Calculated properties

Compound & Symmetry & Theory & Conventional cell volume [Å³] & Number of formula units Z & Volume per atom [Å³] \\
\hline
Nb3TeI2Br2Cl3 & Cm & r2SCAN+rVV10 & 607.6 & 2 & 27.62 \\